Calculated properties

Crystal	Space group	Theory	Unit cell volume [Å³]	Number of formula units Z
triclinic Br4I2KRb	No. 2	r²SCAN+rVV10	297.4	1
pyrite-type Se2Zn	-	PET-OMat-S (machine-learned potential)	259.6	4